Calculated properties

| Compound | Space group | System | Theory | Remark | Result |
|---|---|---|---|---|---|
| Mg2Ge3O8 | #12 | antisite Ge on the Mg sublattice (GeMg) | hybrid DFT (HSE06) | further charges may be stable | (+2/0) thermodynamic transition level above the valence band edge 3.57 eV; (+2/0) thermodynamic transition level below the conduction band edge 1.75 eV |
| Sc2O2S | #194 | native Sc interstitial (Sc_i) | r²SCAN with HSE06 band edges | further charges may be stable | (+3/+1) thermodynamic transition level above the valence band edge 1.88 eV; (+3/+1) thermodynamic transition level below the conduction band edge 1.31 eV; (+1/0) thermodynamic transition level above the valence band edge 2.65 eV; (+1/0) thermodynamic transition level below the conduction band edge 0.54 eV; (0/−1) thermodynamic transition level above the valence band edge 2.94 eV; (0/−1) thermodynamic transition level below the conduction band edge 0.24 eV |
| polar orthorhombic HfO2 | #29 | pair made of substitutional La on the Hf site and substitutional Sr on the Hf site (LaHf–SrHf) | hybrid DFT (HSE06) | the host may rearrange around La_Hf–Sr_Hf(0) | (0/−1) thermodynamic transition level above the valence band edge 0.94 eV; (0/−1) thermodynamic transition level below the conduction band edge 5.14 eV |
| 3R-WSe2 | #160 | substitutional Re on the W site (ReW) | r²SCAN+rVV10 with HSE06 band edges | - | (+1/0) thermodynamic transition level above the valence band edge 1.06 eV; (+1/0) thermodynamic transition level below the conduction band edge 0.48 eV |
| layered perovskite In2La2BaO7 | - | substitutional Zr on the La site (ZrLa) | hybrid DFT (HSE06) | - | (+1/−1) thermodynamic transition level above the valence band edge 3.72 eV; (+1/−1) thermodynamic transition level below the conduction band edge 0.37 eV |
| 4H-SiC | - | pair made of substitutional B on the Si site and substitutional Sc on the Si site (BSi–ScSi) | hybrid DFT (HSE06) | at or just beyond a band edge in HSE06 | (+1/0) thermodynamic transition level above the valence band edge 0.00 eV; (+1/0) thermodynamic transition level below the conduction band edge 3.14 eV |
| Ag2Ga2TeSe3 | C2 | Fe on Ga's site | hybrid DFT (HSE06) | - | (0/−1) thermodynamic transition level above the valence band edge 0.53 eV; (0/−1) thermodynamic transition level below the conduction band edge 0.83 eV |
| BaSr2As2 | P-3m1 | interstitial H | DD-RSH-CAM | - | (+1/−1) thermodynamic transition level above the valence band edge 1.32 eV; (+1/−1) thermodynamic transition level below the conduction band edge 1.00 eV |
| NbCuO3 | #12 | native Cu interstitial (Cu_i) | DD-RSH-CAM | further charges may be stable | (+2/+1) thermodynamic transition level above the valence band edge 1.48 eV; (+2/+1) thermodynamic transition level below the conduction band edge 1.64 eV; (+1/0) thermodynamic transition level above the valence band edge 2.30 eV; (+1/0) thermodynamic transition level below the conduction band edge 0.82 eV |
| In2Li2SiSe6 | #9 | H interstitial (H_i) | r²SCAN+rVV10 with HSE06 band edges | - | (+1/−1) thermodynamic transition level above the valence band edge 1.96 eV; (+1/−1) thermodynamic transition level below the conduction band edge 0.49 eV |
| palmierite-type V2Ba3O8 | - | substitutional N on the O site (N_O), multiplicity 6, Wyckoff letter c, fractional position 0, 0, 0.33 | r²SCAN with HSE06 band edges | further charges may be stable | (0/−1) thermodynamic transition level above the valence band edge 2.34 eV; (0/−1) thermodynamic transition level below the conduction band edge 3.04 eV |
| ordered Ba0.5Sr0.5CuSeF | #99 | F-site vacancy (VF) | r²SCAN with HSE06 band edges | - | (+1/0) thermodynamic transition level above the valence band edge 1.65 eV; (+1/0) thermodynamic transition level below the conduction band edge 0.88 eV |
| melt-quenched amorphous SrTiO (atomic ratio Sr:Ti:O = 20:20:60) | - | substitutional Ge on the Ti site (GeTi), mean of the individual site values | DFT (r2SCAN) | the same calculation in HSE06 failed its lab check; a learned potential made the glass | (+1/0) thermodynamic transition level above the valence band edge 0.21 eV; (0/−1) thermodynamic transition level above the valence band edge 3.45 eV; (−1/−2) thermodynamic transition level above the valence band edge 2.88 eV; (0/−2) thermodynamic transition level above the valence band edge 3.17 eV |
| Na2Ga2GeO6 | C2/m | Mg on Ga's site | hybrid DFT (HSE06) | further charges may be stable | (0/−1) thermodynamic transition level above the valence band edge 0.87 eV; (0/−1) thermodynamic transition level below the conduction band edge 4.28 eV |
| half-Heusler FeNbSb | - | substitutional Se on the Sb site (SeSb) | r²SCAN with HSE06 band edges | - | (+1/0) thermodynamic transition level above the valence band edge 1.26 eV; (+1/0) thermodynamic transition level below the conduction band edge 0.00 eV |
| Ba2TeSe2 | #139 | H interstitial (H_i) | DD-RSH-CAM | - | (+1/0) thermodynamic transition level above the valence band edge 1.53 eV; (+1/0) thermodynamic transition level below the conduction band edge 0.73 eV; (0/−1) thermodynamic transition level above the valence band edge 1.54 eV; (0/−1) thermodynamic transition level below the conduction band edge 0.72 eV |
| β-CaB4O7 | - | substitutional Li on the Ca site (LiCa) | DD-RSH-CAM | further charges may be stable | (0/−1) thermodynamic transition level above the valence band edge 2.36 eV; (0/−1) thermodynamic transition level below the conduction band edge 8.68 eV |
| HfInCuS4 | #74 | antisite In on the Hf sublattice (InHf) | r²SCAN with HSE06 band edges | - | (0/−1) thermodynamic transition level above the valence band edge 0.02 eV; (0/−1) thermodynamic transition level below the conduction band edge 1.28 eV |
| BeZn3Se4 | #215 | substitutional Li on the Be site (LiBe) | DD-RSH-CAM | further charges may be stable | (+1/0) thermodynamic transition level above the valence band edge 0.12 eV; (+1/0) thermodynamic transition level below the conduction band edge 3.48 eV; (0/−1) thermodynamic transition level above the valence band edge 0.19 eV; (0/−1) thermodynamic transition level below the conduction band edge 3.41 eV |
| InAsS3 | #36 | As-site vacancy (VAs) | r²SCAN+rVV10 with HSE06 band edges | further charges may be stable | (+1/−3) thermodynamic transition level above the valence band edge 0.51 eV; (+1/−3) thermodynamic transition level below the conduction band edge 0.99 eV |
| KH3Se2O8 | #14 | native H interstitial (H_i) | r²SCAN with HSE06 band edges | - | (0/−1) thermodynamic transition level above the valence band edge 2.94 eV; (0/−1) thermodynamic transition level below the conduction band edge 2.89 eV |
| H-type La2Si2O7 | - | substitutional Zr on the La site (ZrLa), 2i Wyckoff site with reduced coordinates (0.24, 0.72, 0.35) | r²SCAN with HSE06 band edges | further charges may be stable | (+1/0) thermodynamic transition level above the valence band edge 4.85 eV; (+1/0) thermodynamic transition level below the conduction band edge 1.99 eV; (0/−2) thermodynamic transition level above the valence band edge 5.84 eV; (0/−2) thermodynamic transition level below the conduction band edge 1.00 eV |
| PrOBr | #129 | native Pr interstitial (Pr_i) | DD-RSH-CAM | 4f levels left out | (0/−1) thermodynamic transition level above the valence band edge 5.33 eV; (0/−1) thermodynamic transition level below the conduction band edge 1.09 eV |
| SnS2 | #227 | Sn-site vacancy (VSn) | r²SCAN with HSE06 band edges | - | (+4/+2) thermodynamic transition level above the valence band edge 0.20 eV; (+4/+2) thermodynamic transition level below the conduction band edge 1.87 eV; (+2/+1) thermodynamic transition level above the valence band edge 1.05 eV; (+2/+1) thermodynamic transition level below the conduction band edge 1.03 eV; (+1/0) thermodynamic transition level above the valence band edge 1.08 eV; (+1/0) thermodynamic transition level below the conduction band edge 0.99 eV |
| La2NBr2F | #72 | native Br interstitial (Br_i) | r²SCAN with HSE06 band edges | - | (+1/−1) thermodynamic transition level above the valence band edge 1.23 eV; (+1/−1) thermodynamic transition level below the conduction band edge 2.54 eV |
| Na2Te2O5 | #15 | Te-site vacancy (VTe), Wyckoff position 8f (0.06, 0.5, 0.18) | hybrid DFT (HSE06) | - | (−2/−4) thermodynamic transition level above the valence band edge 3.31 eV; (−2/−4) thermodynamic transition level below the conduction band edge 0.78 eV |
| moganite (SiO2) | - | substitutional C on the O site (CO), Wyckoff position 8f (0.21, 0.43, 0.69) | r²SCAN with HSE06 band edges | further charges may be stable | (−1/−2) thermodynamic transition level above the valence band edge 5.29 eV; (−1/−2) thermodynamic transition level below the conduction band edge 2.49 eV |
| BaAl2O7B2 | #155 | O-site vacancy (VO), Wyckoff position 18f (0.03, 0.57, 0.93) | DD-RSH-CAM | - | (+2/0) thermodynamic transition level above the valence band edge 4.79 eV; (+2/0) thermodynamic transition level below the conduction band edge 4.45 eV; (0/−1) thermodynamic transition level above the valence band edge 8.38 eV; (0/−1) thermodynamic transition level below the conduction band edge 0.87 eV |
| 2H-MoS2 | P63/mmc | Se on S's site next to a vacancy of Mo | hybrid DFT (HSE06) | Se_S–v_Mo(-3) may not be converged | (−2/−3) thermodynamic transition level above the valence band edge 1.42 eV; (−2/−3) thermodynamic transition level below the conduction band edge 0.01 eV |
| TaLiO3 | #62 | substitutional C on the O site (CO), Wyckoff 8d, x = 0.2, y = 0.6, z = 0.71 | hybrid DFT (HSE06) | - | (−1/−2) thermodynamic transition level above the valence band edge 3.03 eV; (−1/−2) thermodynamic transition level below the conduction band edge 1.21 eV |
| InMg2SbN4 | #31 | Sb-site vacancy (VSb) | DD-RSH-CAM | further charges may be stable | (+3/+2) thermodynamic transition level above the valence band edge 1.45 eV; (+3/+2) thermodynamic transition level below the conduction band edge 1.24 eV; (+2/+1) thermodynamic transition level above the valence band edge 1.75 eV; (+2/+1) thermodynamic transition level below the conduction band edge 0.95 eV; (+1/0) thermodynamic transition level above the valence band edge 2.67 eV; (+1/0) thermodynamic transition level below the conduction band edge 0.03 eV |
| ordered Mg0.25Zn0.75Se | #215 | Mg-site vacancy (VMg) | hybrid DFT (HSE06) | further charges may be stable | (+3/+2) thermodynamic transition level above the valence band edge 0.02 eV; (+3/+2) thermodynamic transition level below the conduction band edge 2.62 eV; (+2/0) thermodynamic transition level above the valence band edge 0.57 eV; (+2/0) thermodynamic transition level below the conduction band edge 2.06 eV; (0/−2) thermodynamic transition level above the valence band edge 0.98 eV; (0/−2) thermodynamic transition level below the conduction band edge 1.66 eV |